## SrY$_2$BiSe$_6$ (P1, No. 1)
r²SCAN results
volume of the unit cell (Z = 8): 2478 Å³
volume per atom: 30.97 Å³

## CdZnSn$_2$O$_6$ (R3, No. 146)
PET-OMAD-S (machine-learned potential) results
conventional cell volume (hexagonal axes): 364.7 Å³
number of formula units Z: 3

## Hf$_3$InP (Cmcm, No. 63)
HSE results
cell volume: 416.2 Å³
number of atoms in the cell: 20

## PdReN$_2$ (P$\bar{6}$m2, No. 187)
r²SCAN results
unit cell volume (Z = 1): 44.52 Å³

## Na$_{14}$Tl (P4$_2$/mnm, No. 136)
r²SCAN results
unit cell volume (30 atoms): 1066 Å³

## CsNaPH (P3m1, No. 156)
r²SCAN results
conventional cell volume (4 atoms): 110.2 Å³
volume per atom: 27.56 Å³

## BaPtSn$_3$ (I4mm, No. 107)
GGA-PBEsol results
cell volume: 264.2 Å³
number of atoms in the cell: 10

## TlAsO$_4$ (Cmcm, No. 63)
r²SCAN results
unit cell volume (Z = 4): 338.4 Å³

## Cr$_2$InAs$_3$ (Pmm2, No. 25)
r2SCAN+rVV10 results
cell volume V: 1584 Å³
number of atoms in the cell: 78

## MgZnGe$_2$P$_4$ (I$\bar{4}$, No. 82)
r2SCAN+SOC results
unit cell volume: 335.7 Å³
number of atoms in the cell: 16
volume per atom: 20.98 Å³

## ZrB2 (Cmmm)
PET-MAD-S 1.6 (machine-learned potential) results
unit cell volume (6 atoms): 61.58 Å³

## TiGe$_2$TaO$_6$ (P4/mmm, No. 123)
MACE-MPA-0 (machine-learned potential) results
cell volume (Z = 1): 126.9 Å³

## Cs2KAuGe4 (Pmmn)
r²SCAN results
volume of the conventional unit cell: 561.9 Å³
number of atoms in the cell: 16
volume per atom: 35.12 Å³

## Co$_3$PdSi$_4$ (R3, No. 146)
GGA-PBEsol results
cell volume (hexagonal axes): 272.8 Å³
number of atoms in the cell: 24

## Tl3PO4 (P63)
r2SCAN+rVV10 results
unit cell volume (16 atoms): 297.4 Å³

## A15 Nb3Sn (Pm-3n)
AM05 results
unit-cell volume: 144.8 Å³
number of atoms in the cell: 8